Calculated properties

HSE06 with r²SCAN's spin-orbit shift predicts that a vertical WSeS/Mo<sub>0.5</sub>W<sub>0.5</sub>S<sub>2</sub> heterostructure of monolayers has a calculated lower sheet's gap of 2.051 eV and a calculated upper sheet's gap of 1.904 eV.
HSE06 with spin–orbit coupling gives rhombohedral Ag<sub>6</sub>SbAsS<sub>6</sub> (R3) a undoped conductivity over relaxation time (a, 900 K) of 0.00011 ×10¹⁸ per Ω m s and a undoped conductivity over relaxation time (c, 900 K) of 7.6e-05 ×10¹⁸ per Ω m s.
DFT-r2SCAN predicts that a substitutional Bi impurity at the Cd site (BiCd) in orthorhombic Cu<sub>2</sub>CdSiSe<sub>4</sub> (Pmn2<sub>1</sub>) (1-in-4 replacement) has a lattice constant a of 8.138 Å, a lattice constant b of 6.791 Å, a lattice constant c of 6.609 Å, a mean distance from the doped site to its 4 nearest neighbours of 2.946 Å and a change in volume per atom of 1.855 %.
DFT-r2SCAN predicts that monoclinic Mn<sub>4</sub>As<sub>3</sub> (C2/m) has a bulk modulus of 66 GPa.
DFT-r2SCAN gives orthorhombic ScNiSn<sub>2</sub> (Cmcm) an electrons per atom (filled shells, Sc 3d) of 1.8, a band centre from the Fermi level (filled shells, Sc 3d) of -1.86 eV, an electrons per atom (filled shells, Ni 3d) of 9.0, a band centre from the Fermi level (filled shells, Ni 3d) of -2.20 eV, an electrons per atom (filled shells, Sn 5s) of 1.4 and a band centre from the Fermi level (filled shells, Sn 5s) of -8.27 eV.
DD-RSH-CAM gives an O vacancy (VO) in monoclinic YTa<sub>3</sub>O<sub>9</sub> (P2<sub>1</sub>/m) (at (0.1, 0.25, 0.98) on a 2e lattice site) (remark: further charges may be stable; By its imaginary polar vibration the perfect crystal would distort at 0 K, and these numbers are for the undistorted form) a transition level above valence band (+2/+1) of 5.60 eV and a transition level below conduction band (+2/+1) of 0.38 eV.
r²SCAN+rVV10 gives cubic AlP(110) with a hexagonal MoS<sub>2</sub>(0001) overlayer a work of separation of 0.250 J/m², a shortest distance across of 3.32 Å and an interface dipole of 0.0622 eV.
DFT-r2SCAN gives YScHf2P4 (P2/m) a wavelength (dip in reflectance) of 670 nm and a reflectance (dip in reflectance) of 29 %.